r2SCAN run on YScCS (space group R3m) finished: ε1 at 633 nm = 11, imaginary part of the dielectric constant at a wavelength of 633 nm = 8.3